Simulation summary

When Li2FeO4 (#63) is calculated with PBE0 (remark: not the ground state; doubtful), the calculated band gap E_g is 3.13 eV.